{"formula": "(001) monoclinic InO4V surface", "sg": "C2/m, no. 12", "case": "top layer O, then V and, on the other side, top layer 2 O, then In", "xc": "r2SCAN meta-GGA", "surface energy γ̄ (mean of top and bottom surfaces) [J m⁻²]": 0.65, "filled surface-state level above E_v [eV]": 0.55, "average tensile surface stress (τ_11 + τ_22)/2 [N/m]": 1.7}
{"formula": "(111) cubic antiperovskite Cu3NPd surface", "case": "top layer N, then PdCu3 and, on the other side, top layer PdCu3, then N", "xc": "r2SCAN meta-GGA", "surface energy γ̄ (mean of top and bottom surfaces) [J m⁻²]": 1.61, "average tensile surface stress (τ_11 + τ_22)/2 [N/m]": 1.5}
{"formula": "Ba7Al4Ge9", "sg": "Fmm2", "case": "(111) surface, ending in Ge over Ge and Ge and, on the other side, ending in BaGe over Ge", "xc": "r2SCAN meta-GGA", "surface energy γ̄ (mean of top and bottom surfaces) [J m⁻²]": 0.59, "average tensile surface stress (τ_11 + τ_22)/2 [N/m]": 0.4}
{"formula": "Hf6Rh7Al16", "sg": "Fm-3m", "case": "(111) surface, ending in 3 Al over Rh4Al2 and, on the other side, ending in 3 Hf over 3 Al", "xc": "r2SCAN meta-GGA", "surface energy γ̄ (mean of top and bottom surfaces) [J m⁻²]": 1.92, "average tensile surface stress (τ_11 + τ_22)/2 [N/m]": 1.2}
{"formula": "(111) MgSr surface", "sg": "Pm-3m, no. 221", "case": "top layer Mg, then Sr and, on the other side, top layer Sr, then Mg", "xc": "r2SCAN meta-GGA", "surface energy γ̄ (mean of top and bottom surfaces) [J m⁻²]": 0.59, "average tensile surface stress (τ_11 + τ_22)/2 [N/m]": 0.2}
{"formula": "(100) Heusler CuRh2Sn surface", "sg": "Fm-3m, no. 225", "case": "top layer 2 Rh, then CuSn and, on the other side, top layer CuSn, then 2 Rh", "xc": "r2SCAN meta-GGA", "surface energy γ̄ (mean of top and bottom surfaces) [J m⁻²]": 2.26, "average tensile surface stress (τ_11 + τ_22)/2 [N/m]": 1.3}
{"formula": "(11-20) B12H12Sr surface", "sg": "P31c, no. 159", "case": "top layer H (out of BH2), then H (out of BH), H, B (out of BH), BH, B, BH (out of BH2) and BH and, on the other side, top layer H (out of BH2), then H (out of BH), H, B (out of BH), H, B, B, BH (out of BH2) and BH", "xc": "r2SCAN meta-GGA", "surface energy γ̄ (mean of top and bottom surfaces) [J m⁻²]": 0.16, "filled surface-state level above E_v [eV]": 0.28, "unoccupied surface-state depth (E_c − E_ss) [eV]": 0.37, "average tensile surface stress (τ_11 + τ_22)/2 [N/m]": 0.0}
{"formula": "(20-1) Hf5S8 surface", "sg": "C2/m, no. 12", "case": "top layer 4 S, then 4 Hf and, on the other side, top layer Hf, then 4 S", "xc": "r2SCAN meta-GGA", "surface energy γ̄ (mean of top and bottom surfaces) [J m⁻²]": 0.72, "average tensile surface stress (τ_11 + τ_22)/2 [N/m]": -0.5}
{"formula": "(103) CoFeGe2Sr surface", "sg": "I-4m2, no. 119", "case": "top layer a half layer of Fe, then Ge and, on the other side, top layer a half layer of Fe, then Co", "xc": "r2SCAN meta-GGA", "surface energy γ̄ (mean of top and bottom surfaces) [J m⁻²]": 1.03, "average tensile surface stress (τ_11 + τ_22)/2 [N/m]": 0.6}
{"formula": "Gd8Sn3O8", "sg": "C2/m", "case": "(100) surface, ending in Sn over O and, on the other side, ending in O over Gd", "xc": "r2SCAN meta-GGA", "surface energy γ̄ (mean of top and bottom surfaces) [J m⁻²]": 0.98, "average tensile surface stress (τ_11 + τ_22)/2 [N/m]": 0.1}
{"formula": "(10-11) HfSb2Sr surface", "sg": "R-3m, no. 166", "case": "top layer Sr, then Sb and, on the other side, top layer Sb, then Hf", "xc": "r2SCAN+rVV10", "surface energy γ̄ (mean of top and bottom surfaces) [J m⁻²]": 1.05, "average tensile surface stress (τ_11 + τ_22)/2 [N/m]": 0.3}
{"formula": "(001) O6Sr2TaY surface", "sg": "I4/m, no. 87", "case": "top layer O, then 2 Sr and, on the other side, top layer YTaO4, then O", "xc": "r2SCAN meta-GGA", "surface energy γ̄ (mean of top and bottom surfaces) [J m⁻²]": 1.23, "filled surface-state level above E_v [eV]": 0.70, "unoccupied surface-state depth (E_c − E_ss) [eV]": 0.55, "average tensile surface stress (τ_11 + τ_22)/2 [N/m]": 0.9}